DFT results

Ba2PtO3 in Immm, holes by HSE06 + SOC -> peak relaxation-time-normalized power factor at room temperature 12 ×10¹⁰ W/(m K² s), peak relaxation-time-normalized power factor at 600 K 30 ×10¹⁰ W/(m K² s), peak relaxation-time-normalized power factor at 900 K 44 ×10¹⁰ W/(m K² s)
Ni3InN in Pm-3m, holes by r2SCAN + SOC (remark: The undoped crystal's own electrons and holes change the coefficient by 10 μV/K or more up to 10²¹ per cm³ at 300 K, up to 10²¹ at 600 K and up to 10²¹ at 900 K, and the second set's often at heavier doping and lower temperature too. Those values hang on the overlap, and on giving electrons and holes the same relaxation time. r2SCAN can close a real gap. HSE06 gives these bands no gap) -> peak relaxation-time-normalized power factor at room temperature 1.7 ×10¹⁰ W/(m K² s), peak relaxation-time-normalized power factor at 600 K 4.1 ×10¹⁰ W/(m K² s), peak relaxation-time-normalized power factor at 900 K 3.9 ×10¹⁰ W/(m K² s)
SrTa2O6 in C2/m, No. 12, free carriers (electrons) by r2SCAN + SOC -> peak relaxation-time-normalized power factor at room temperature 15 ×10¹⁰ W/(m K² s), peak relaxation-time-normalized power factor at 600 K 34 ×10¹⁰ W/(m K² s), peak relaxation-time-normalized power factor at 900 K 41 ×10¹⁰ W/(m K² s)
KBPO4F in Cc, No. 9, free carriers (electrons) by r2SCAN + SOC -> peak relaxation-time-normalized power factor at room temperature 3.1 ×10¹⁰ W/(m K² s), peak relaxation-time-normalized power factor at 600 K 8.8 ×10¹⁰ W/(m K² s), peak relaxation-time-normalized power factor at 900 K 16 ×10¹⁰ W/(m K² s)
Ca3ZnO4 in Cmmm, holes by HSE06 + SOC -> peak relaxation-time-normalized power factor at room temperature 26 ×10¹⁰ W/(m K² s), peak relaxation-time-normalized power factor at 600 K 57 ×10¹⁰ W/(m K² s), peak relaxation-time-normalized power factor at 900 K 66 ×10¹⁰ W/(m K² s)
Ca2InNbO6 in P21/c, No. 14, free carriers (electrons) by HSE06 + SOC -> max. power factor/τ (Seebeck magnitude ≥ 100 μV/K, T = 300 K) 8.3 ×10¹⁰ W/(m K² s)
In4Te3 in Pnnm, No. 58, hole carriers by r2SCAN + SOC (remark: The undoped crystal's own electrons and holes change the coefficient by 10 μV/K or more up to 10¹⁸ per cm³ at 600 K and up to 10¹⁹ at 900 K, and the second set's often at heavier doping and lower temperature too. Those values, of which some even have their sign reversed, hang on the gap, and on giving electrons and holes the same relaxation time. r2SCAN usually makes a gap too narrow. HSE06 gives these bands a gap of 0.44 eV) -> max. power factor/τ (Seebeck magnitude ≥ 100 μV/K, T = 300 K) 2.6 ×10¹⁰ W/(m K² s)
ScAgSn in P-62m, No. 189, hole carriers by HSE06 + SOC -> peak relaxation-time-normalized power factor at room temperature 3.4 ×10¹⁰ W/(m K² s), peak relaxation-time-normalized power factor at 600 K 8.2 ×10¹⁰ W/(m K² s), peak relaxation-time-normalized power factor at 900 K 14 ×10¹⁰ W/(m K² s)
GeO2 in C2, No. 5, hole carriers by HSE06 + SOC (remark: The holes are so heavy that they may hop rather than move in bands, which the calculation assumes) -> peak relaxation-time-normalized power factor at room temperature 10 ×10¹⁰ W/(m K² s), peak relaxation-time-normalized power factor at 600 K 12 ×10¹⁰ W/(m K² s)
Sr3Mg2Cu2Sb4 in P-3m1, holes by HSE06 + SOC -> max. power factor/τ (Seebeck magnitude ≥ 100 μV/K, T = 600 K) 5.5 ×10¹⁰ W/(m K² s), max. power factor/τ (Seebeck magnitude ≥ 100 μV/K, T = 900 K) 11 ×10¹⁰ W/(m K² s)
LiGa(NH2)4 in P21, No. 4, free carriers (electrons) by HSE06 + SOC -> peak relaxation-time-normalized power factor at room temperature 2.9 ×10¹⁰ W/(m K² s), peak relaxation-time-normalized power factor at 600 K 7.9 ×10¹⁰ W/(m K² s), peak relaxation-time-normalized power factor at 900 K 14 ×10¹⁰ W/(m K² s)
CuSnSeF in P4/nmm, No. 129, hole carriers by HSE06 + SOC -> peak relaxation-time-normalized power factor at room temperature 28 ×10¹⁰ W/(m K² s), peak relaxation-time-normalized power factor at 600 K 64 ×10¹⁰ W/(m K² s), peak relaxation-time-normalized power factor at 900 K 91 ×10¹⁰ W/(m K² s)
CuNb13O33 in C2/m, No. 12, hole carriers by HSE06 + SOC (remark: The holes are so heavy that they may hop rather than move in bands, which the calculation assumes) -> peak relaxation-time-normalized power factor at room temperature 2.8 ×10¹⁰ W/(m K² s), peak relaxation-time-normalized power factor at 600 K 3.6 ×10¹⁰ W/(m K² s), peak relaxation-time-normalized power factor at 900 K 3.8 ×10¹⁰ W/(m K² s)
RhBr3 in C2/m, No. 12, hole carriers by r2SCAN + SOC (remark: The undoped crystal's own electrons and holes change the coefficient by 10 μV/K or more up to 10¹⁸ per cm³ at 900 K, and the second set's often at heavier doping and lower temperature too. Those values hang on the gap, and on giving electrons and holes the same relaxation time. r2SCAN usually makes a gap too narrow. HSE06 gives these bands a gap of 2.49 eV) -> peak relaxation-time-normalized power factor at room temperature 14 ×10¹⁰ W/(m K² s), peak relaxation-time-normalized power factor at 600 K 18 ×10¹⁰ W/(m K² s), peak relaxation-time-normalized power factor at 900 K 18 ×10¹⁰ W/(m K² s)
NdRh3C in Pm-3m, electrons by r2SCAN + SOC (remark: The undoped crystal's own electrons and holes change the coefficient by 10 μV/K or more up to 10²¹ per cm³ at 300 K, up to 10²¹ at 600 K and up to 10²¹ at 900 K, and the second set's often at heavier doping and lower temperature too. Those values hang on the overlap, and on giving electrons and holes the same relaxation time. r2SCAN can close a real gap. In the DFT code and without spin-orbit coupling, HSE06 gives these bands no gap) -> peak relaxation-time-normalized power factor at room temperature 0.72 ×10¹⁰ W/(m K² s), peak relaxation-time-normalized power factor at 600 K 3.0 ×10¹⁰ W/(m K² s), peak relaxation-time-normalized power factor at 900 K 6.1 ×10¹⁰ W/(m K² s)
C2H6BiN9OS in P-1, No. 2, hole carriers by HSE06 + SOC -> peak relaxation-time-normalized power factor at room temperature 6.3 ×10¹⁰ W/(m K² s), peak relaxation-time-normalized power factor at 600 K 10 ×10¹⁰ W/(m K² s), peak relaxation-time-normalized power factor at 900 K 11 ×10¹⁰ W/(m K² s)
In3(BF4)F2 in Cmcm, No. 63, free carriers (electrons) by r2SCAN + SOC -> peak relaxation-time-normalized power factor at room temperature 10 ×10¹⁰ W/(m K² s), peak relaxation-time-normalized power factor at 600 K 27 ×10¹⁰ W/(m K² s), peak relaxation-time-normalized power factor at 900 K 44 ×10¹⁰ W/(m K² s)
BaZnAs2O7 in P21/c, No. 14, hole carriers by HSE06 + SOC (remark: The holes are so heavy that they may hop rather than move in bands, which the calculation assumes) -> peak relaxation-time-normalized power factor at room temperature 4.3 ×10¹⁰ W/(m K² s), peak relaxation-time-normalized power factor at 600 K 5.4 ×10¹⁰ W/(m K² s), peak relaxation-time-normalized power factor at 900 K 5.6 ×10¹⁰ W/(m K² s)
ZnGaPS in R3m, No. 160, free carriers (electrons) by HSE06 + SOC -> peak relaxation-time-normalized power factor at room temperature 11 ×10¹⁰ W/(m K² s), peak relaxation-time-normalized power factor at 600 K 43 ×10¹⁰ W/(m K² s), peak relaxation-time-normalized power factor at 900 K 92 ×10¹⁰ W/(m K² s)
γ-GeSe in P63mc, electrons by r2SCAN + SOC (remark: The undoped crystal's own electrons and holes change the coefficient by 10 μV/K or more up to 10¹⁹ per cm³ at 300 K, up to 10²⁰ at 600 K and up to 10²⁰ at 900 K, and the second set's often at heavier doping and lower temperature too. Those values hang on the gap, and on giving electrons and holes the same relaxation time. r2SCAN usually makes a gap too narrow. HSE06 gives these bands a gap of 0.21 eV) -> peak relaxation-time-normalized power factor at room temperature 17 ×10¹⁰ W/(m K² s), peak relaxation-time-normalized power factor at 600 K 52 ×10¹⁰ W/(m K² s), peak relaxation-time-normalized power factor at 900 K 91 ×10¹⁰ W/(m K² s)
alpha-HgI2, free carriers (electrons) by r2SCAN + SOC -> peak relaxation-time-normalized power factor at room temperature 2.3 ×10¹⁰ W/(m K² s), peak relaxation-time-normalized power factor at 600 K 8.2 ×10¹⁰ W/(m K² s), peak relaxation-time-normalized power factor at 900 K 14 ×10¹⁰ W/(m K² s)
BaS3 in P-421m, electrons by HSE06 + SOC -> max. power factor/τ (Seebeck magnitude ≥ 100 μV/K, T = 600 K) 21 ×10¹⁰ W/(m K² s)
ordered Mg0.5Zn0.5S in Pmc21, No. 26, hole carriers by r2SCAN + SOC -> peak relaxation-time-normalized power factor at room temperature 14 ×10¹⁰ W/(m K² s), peak relaxation-time-normalized power factor at 600 K 38 ×10¹⁰ W/(m K² s), peak relaxation-time-normalized power factor at 900 K 57 ×10¹⁰ W/(m K² s)
CoAs2 in Pnnm, No. 58, free carriers (electrons) by r2SCAN + SOC (remark: The undoped crystal's own electrons and holes change the coefficient by 10 μV/K or more up to 10²¹ per cm³ at 300 K, up to 10²¹ at 600 K and up to 10²¹ at 900 K, and the second set's often at heavier doping and lower temperature too. Those values hang on the overlap, and on giving electrons and holes the same relaxation time. r2SCAN can close a real gap. HSE06 gives these bands no gap) -> peak relaxation-time-normalized power factor at room temperature 1.2 ×10¹⁰ W/(m K² s), peak relaxation-time-normalized power factor at 600 K 4.6 ×10¹⁰ W/(m K² s), peak relaxation-time-normalized power factor at 900 K 10 ×10¹⁰ W/(m K² s)
MgCdSeS in P3m1, electrons by HSE06 + SOC -> peak relaxation-time-normalized power factor at room temperature 1.8 ×10¹⁰ W/(m K² s), peak relaxation-time-normalized power factor at 600 K 4.8 ×10¹⁰ W/(m K² s), peak relaxation-time-normalized power factor at 900 K 8.6 ×10¹⁰ W/(m K² s)
rock-salt AgF in Fm-3m, No. 225, free carriers (electrons) by HSE06 + SOC -> peak relaxation-time-normalized power factor at room temperature 2.7 ×10¹⁰ W/(m K² s), peak relaxation-time-normalized power factor at 600 K 7.7 ×10¹⁰ W/(m K² s), peak relaxation-time-normalized power factor at 900 K 14 ×10¹⁰ W/(m K² s)
ZrSnO4 in C2/c, No. 15, free carriers (electrons) by HSE06 + SOC -> max. power factor/τ (Seebeck magnitude ≥ 100 μV/K, T = 300 K) 4.8 ×10¹⁰ W/(m K² s)
Y2(CN2)3 in C2/m, electrons by r2SCAN + SOC -> peak relaxation-time-normalized power factor at room temperature 14 ×10¹⁰ W/(m K² s), peak relaxation-time-normalized power factor at 600 K 26 ×10¹⁰ W/(m K² s), peak relaxation-time-normalized power factor at 900 K 37 ×10¹⁰ W/(m K² s)
MgInGaTe4 in I-4, No. 82, hole carriers by r2SCAN + SOC -> peak relaxation-time-normalized power factor at room temperature 6.6 ×10¹⁰ W/(m K² s), peak relaxation-time-normalized power factor at 600 K 19 ×10¹⁰ W/(m K² s), peak relaxation-time-normalized power factor at 900 K 35 ×10¹⁰ W/(m K² s)
BaLaAuTe2Se in Cmcm, No. 63, free carriers (electrons) by r2SCAN + SOC (remark: The undoped crystal's own electrons and holes change the coefficient by 10 μV/K or more up to 10¹⁸ per cm³ at 900 K, and the second set's often at heavier doping and lower temperature too. Those values hang on the gap, and on giving electrons and holes the same relaxation time. r2SCAN usually makes a gap too narrow. HSE06 gives these bands a gap of 1.31 eV) -> peak relaxation-time-normalized power factor at room temperature 5.7 ×10¹⁰ W/(m K² s), peak relaxation-time-normalized power factor at 600 K 17 ×10¹⁰ W/(m K² s), peak relaxation-time-normalized power factor at 900 K 29 ×10¹⁰ W/(m K² s)
Y3GaO6 in Cmc21, No. 36, hole carriers by r2SCAN + SOC -> peak relaxation-time-normalized power factor at room temperature 12 ×10¹⁰ W/(m K² s), peak relaxation-time-normalized power factor at 600 K 18 ×10¹⁰ W/(m K² s), peak relaxation-time-normalized power factor at 900 K 23 ×10¹⁰ W/(m K² s)
orthorhombic perovskite KNbO3, free carriers (electrons) by HSE06 + SOC -> peak relaxation-time-normalized power factor at room temperature 12 ×10¹⁰ W/(m K² s), peak relaxation-time-normalized power factor at 600 K 36 ×10¹⁰ W/(m K² s), peak relaxation-time-normalized power factor at 900 K 65 ×10¹⁰ W/(m K² s)